DFT results

| Compound | Space group | Method | Unit-cell volume [Å³] | Number of atoms in the cell |
|---|---|---|---|---|
| Hf-Ti-Ir compound HfTiIr₂ | Imma | vdW-DF | 270.6 | 16 |